Simulation summary

MEAM (force field) predicts that VNi (P4/mmm) has a mean atomic volume of 12 Å3/atom. DFT (r2SCAN) predicts that MgPd2 (Pnma) has a dimensionless electron–phonon coupling (EPC) strength λ of 0.09, a percentage of the electron-phonon coupling constant λ from the three lowest branches of 21 %, a SC transition temperature (Tc) of 0.00 K, an anisotropic superconducting transition temperature of 0.00 K, a renormalized Sommerfeld coefficient γ<sub>0</sub>(1 + λ<sub>ep</sub>) of 1.6 mJ/(K² mol of formula units) and a total DOS at the Fermi level (both spins) of 0.20 per eV per atom.